First-principles data

According to r²SCAN+rVV10, the radium barium antimonide RaBa$_2$Sb$_2$ (Pnma) has a cell volume V (Z = 4) of 894.8 Å³ and a volume per atom of 44.74 Å³. According to r²SCAN, the magnesium lanthanum lead oxide MgLa$_2$PbO$_6$ (R$\bar{3}$) has a cell volume V (hexagonal axes) of 407.3 Å³ and a number of atoms in the cell of 30. At the optB88-vdW level, In$_3$Al$_2$PSb$_4$ (R3m) shows a unit cell volume (hexagonal axes) of 966.0 Å³ and a number of atoms in the cell of 30. According to GGA-PBEsol, ZnSiO$_3$ (Ibam) (remark: doubtful: a label or description may not fit the structure that was computed) has a conventional cell volume of 560.1 Å³, a number of atoms in the cell of 40 and a volume per atom of 14.00 Å³. According to r²SCAN, Hf2Nb2CN3 (Pmmm) has a unit cell volume (8 atoms) of 90.90 Å³ and a volume per atom of 11.36 Å³. At the HSE level, the barium gold aluminum germanide BaAuAlGe$_2$ (I4mm) shows a volume of the conventional unit cell (Z = 2) of 226.2 Å³. According to r²SCAN+D4, the calcium boride CaB$_6$ (Pm$\bar{3}$m) has a unit cell volume of 70.21 Å³, a number of formula units Z of 1 and a volume per atom of 10.03 Å³. At the MACE-MPA-0 (machine-learned potential) level, Tl$_3$AsO$_4$ (P6$_3$) shows a conventional cell volume of 391.5 Å³, a number of atoms in the cell of 16 and a volume per atom of 24.47 Å³. At the r²SCAN+rVV10 level, Na2PtH4 (I4/mmm) shows a unit cell volume (14 atoms) of 175.7 Å³. According to BEEF-vdW, intermetallic TaCoIr (P6$_3$/mmc) has a unit cell volume of 85.09 Å³ and a number of formula units Z of 2. According to r²SCAN, KRbAl$_2$As$_2$O (P$\bar{1}$) has a volume of the unit cell (Z = 2) of 327.8 Å³ and a volume per atom of 23.41 Å³. According to r²SCAN+rVV10, Np$_2$H$_2$Br$_3$Cl (P3m1) has a unit cell volume (Z = 1) of 185.1 Å³ and a volume per atom of 23.14 Å³. At the r²SCAN+rVV10 level, orthorhombic BaSi$_2$ shows a volume of the unit cell (24 atoms) of 694.6 Å³. At the HSE level, BiZnO3 (R3) shows a volume of the conventional unit cell (hexagonal axes, 30 atoms) of 385.5 Å³. According to r²SCAN+rVV10, CsCdIBr$_2$ (P4/mmm) has a unit cell volume (Z = 1) of 179.5 Å³ and a volume per atom of 35.91 Å³. At the LDA level, Pb$_4$SeS$_2$Te (C2/m) shows a volume of the unit cell of 430.3 Å³ and a number of formula units Z of 2.